Computed values

MnPdRhZn [F-43m] was studied in r2SCAN + SOC, where its magnetic anisotropy constant K equals 1.31 MJ/m³ and its MCA energy equals 0.46 meV per magnetic atom. Within r2SCAN + SOC, CoNb2Pt5 [Amm2] is found to have a magnetic anisotropy constant K of 2.42 MJ/m³ and a MCA energy of 1.8 meV per magnetic atom. Within r2SCAN + SOC, Mn2TiGa [P4/mmm] is found to have a magnetic anisotropy constant K of 0.69 MJ/m³, a MCA energy of 0.12 meV per magnetic atom, an anisotropy field of 2.3 T, a magnetic hardness parameter of 1.23, a theoretical (BH)_max of 115 kJ/m³ and a μ₀M_spin of 0.76 T. Within r2SCAN + SOC, Ga2MgMnPt4 [C2/m] is found to have a magnetic anisotropy constant K of 1.02 MJ/m³, a MCA energy of 0.76 meV per magnetic atom, an anisotropy field of 6.0 T, a magnetic hardness parameter of 2.67, a theoretical (BH)_max of 36 kJ/m³ and a μ₀M_spin of 0.42 T. Within r2SCAN + SOC, BaMn2Sb2 [I4/mmm] is found to have a magnetic anisotropy constant K of 0.62 MJ/m³ and a MCA energy of 0.27 meV per magnetic atom. Within r2SCAN + SOC, F8MnSb2 [C2/m] is found to have a magnetic anisotropy constant K of 0.047 MJ/m³ and a MCA energy of 0.047 meV per magnetic atom. Within r2SCAN + SOC, ScTa3Fe8 [R3m] is found to have a magnetic anisotropy constant K of -2.30 MJ/m³, a MCA energy of -0.29 meV per magnetic atom and a μ₀M_spin of 1.09 T. Within r2SCAN + SOC, Ag2PdPt3 [P-3m1] is found to have a magnetic anisotropy constant K of -0.63 MJ/m³, a MCA energy of -0.37 meV per magnetic atom and a μ₀M_spin of 0.07 T. Within r2SCAN + SOC, CoRhSb2 [P-3m1] is found to have a magnetic anisotropy constant K of 0.21 MJ/m³ and a MCA energy of 0.095 meV per magnetic atom. CrNiRh2 [P4/mmm] was studied in r2SCAN + SOC, where its magnetic anisotropy constant K equals 1.20 MJ/m³, its MCA energy equals 0.19 meV per magnetic atom and its μ₀M_spin equals 0.17 T. Within r2SCAN + SOC, Co3Ir [P63/mmc] is found to have a magnetic anisotropy constant K of 4.55 MJ/m³, a MCA energy of 0.45 meV per magnetic atom, an anisotropy field of 7.1 T, a magnetic hardness parameter of 1.48, a theoretical (BH)_max of 521 kJ/m³ and a μ₀M_spin of 1.62 T. Within r2SCAN + SOC, TiFe6Sn6 [P6/mmm] is found to have a magnetic anisotropy constant K of -1.91 MJ/m³ and a MCA energy of -0.44 meV per magnetic atom.